TiTa$_4$C$_5$ (I4/mmm) was studied in r²SCAN, where its volume equals 10.9 Å³ per atom.
Within r2SCAN+rVV10, YCuOSe (P4mm) is found to have a net magnetic moment of 0.00 μB per atom.
Within r²SCAN, Na3Pt2H9 (P-3m1) is found to have a volume of 10.0 Å³ per atom.
Within r²SCAN, AgGaTeSe (Pmm2) is found to have a density of 5.75 g/cm³, an energy above competing phases of 54 meV/atom, a cohesive energy of 3.01 eV/atom and a states at Fermi level of 0.02 per eV per atom.
Within PBEsol, Hf2Ge (I4/mcm) (+1.2% biaxial strain in the (001) plane) is found to have a strain normal to the (001) plane of -0.621 %.
LiScGe$_2$O$_6$ (C2/c) was studied in r²SCAN, where its volume equals 11.8 Å³ per atom.
Cs$_2$NaTiCl$_6$ (Fm$\bar{3}$m) was studied in PBE, where its density equals 3.09 g/cm³, its energy above competing phases equals 4 meV/atom and its cohesive energy equals 3.53 eV/atom.
Within r²SCAN, Co3Al2Si2 (Cmmm) is found to have a cohesive energy of 4.82 eV/atom.
Within r²SCAN, ScNbF6 (Fm-3m) is found to have a density of 3.05 g/cm³, an energy above competing phases of 91 meV/atom and a cohesive energy of 5.56 eV/atom.
Within r2SCAN+rVV10, PbThF$_6$ (P$\bar{6}$) is found to have a density of 6.96 g/cm³ and a cohesive energy of 5.61 eV/atom.
Within HSE06, Sb$_2$PoTe$_2$ (R$\bar{3}$m) is found to have a calculated least direct gap of 0.08 eV.
Ru$_2$Ir (P$\bar{3}$m1) was studied in PBEsol (remark: without LO-TO splitting), where its highest zone-center phonon frequency equals 248 cm⁻¹.
Within r²SCAN, MnGaSiN3 (Cc) is found to have a density of 4.92 g/cm³ and a cohesive energy of 5.06 eV/atom.
Within the Bethe-Salpeter equation (on r2SCAN's bands), NaBa$_2$BrO$_6$ (Fm$\bar{3}$m) is found to have a binding energy of the lowest singlet exciton by the Bethe-Salpeter equation of 0.936 eV and a height of the lowest singlet exciton above the lowest triplet of 317.2 meV.
Within r2SCAN+rVV10, LiAuSe (Cmme) (nonmagnetic calculation) is found to have a density of 7.38 g/cm³ and a cohesive energy of 3.39 eV/atom.
Zn$_2$SSe (P$\bar{4}$m2) was studied in r2SCANh, where its calculated smallest direct gap equals 2.894 eV.
CaYOF$_3$ (P4/nmm) was studied in r2SCAN+rVV10, where its volume equals 13.2 Å³ per atom.
Within PBEsol, cubic boron arsenide (under biaxial strain of +3% in the (001) plane, other dimensions fixed) is found to have a mean electron effective mass of 0.30 electron masses.
Within r2SCAN+U, Eu$_2$CuCoO$_6$ (C2/m) is found to have a formation energy of -2.08 eV per atom.
Within r2SCAN+rVV10, K2PtBr4 (P4/mmm) is found to have a density-of-states mass of the electrons of 1.00 mₑ, an electron mass in the lightest direction of 0.49 mₑ, an electron mass in the heaviest direction of 4.71 mₑ, an electrons' distance to the next band at their edge of 4.09 eV, a density-of-states mass of the holes of 6.84 mₑ and a hole mass in the lightest direction of 1.98 mₑ.
Within PET-OMat, Ho3MgC (Pm-3m) is found to have a rise of pressure for each kelvin at fixed volume and 300 K by a learned potential of 1.69 MPa/K.
Within r2SCAN+rVV10, SrMnP (P4/nmm) is found to have a largest atomic moment of 3.53 μB, a magnetisation of 0.00 T, a size of the spin polarisation at Fermi level of 0.0 % and a lead of parallel spins over the best other order of -329 meV per magnetic atom.
Within Boltzmann equation in PET-MAD, on a structure that the potential relaxed and DFT didn't, SrPt$_2$O$_4$ (Pnma) (temperature: 300) is found to have a share of the lattice thermal conductivity that is tunnelling between modes at 300 K by the Boltzmann equation in a learned potential of 2 %, a share of the heat-carrying phonons' scattering that is by four-phonon collisions at 300 K by the Boltzmann equation in a learned potential of 4 % and a free path beyond which half of the heat is carried at 300 K by the Boltzmann equation in a learned potential of 36.0 nm.
Within r2SCAN+rVV10, Na$_2$PtS$_2$ (Cmc2$_1$) is found to have a formation energy of -1.01 eV per atom.
Within r²SCAN, LuInS$_2$ (R$\bar{3}$m) is found to have a hole mass in the lightest direction of 0.16 mₑ, a hole mass in the heaviest direction of 0.62 mₑ, a holes' distance to the next band at their edge of 1.52 eV, an electrons' least distance to the next band, among the states near their edge of 0.44 eV and a least vertical distance from the holes' band to the next, near its edge, in r2SCAN of 1.42 eV.
lutetium (Lu) (P6$_3$/mmc) was studied in LDA, where its density of states within about 0.2 eV of the Fermi level equals 1.584 states/eV per atom and its mean Fermi velocity equals 3.091 10⁵ m/s.
TaCo$_2$IrH (P4/mmm) was studied in r2SCAN with spin-orbit coupling, self-consistent, where its self-consistent anisotropy constant K in r2SCAN equals -1.65 MJ/m³ and its self-consistent anisotropy energy per magnetic atom in r2SCAN equals -0.276 meV.
10 nm of TiN with Σ5(210) boundaries lined with Sc and O was studied in VASP (PBEsol), unrelaxed, where its log10 of the lifetime in hours equals -0.35, its solution energy of copper equals 0.295 eV, its migration barrier of copper equals 0.881 eV and its boundary energy equals 1.92 J/m².
gold(I) sulfide (Au$_2$S) (Pn$\bar{3}$m) (ε$_{biax}$ = +1% in the (001) plane) was studied in PBEsol, where its lowest optical phonon at the zone centre (negative if imaginary) equals 17.52 cm⁻¹.
Ca2Mn2AsCl5 (P-3m1) was studied in r2SCAN+U+rVV10, where its density equals 2.79 g/cm³ and its energy above competing phases equals 72 meV/atom.
chromium vanadate (CrVO$_4$) (I4$_1$md) (strained +0.75% in shear between [100] and [001]) was studied in SevenNet-0 (machine-learned potential), where its energy relative to the unstrained cell equals -0.911 meV/atom and its shear stress equals -0.045 GPa.
Cs$_8$Mn$_2$S$_9$ (P1) was studied in r²SCAN, where its density equals 3.66 g/cm³, its energy above competing phases equals 52 meV/atom and its cohesive energy equals 3.18 eV/atom.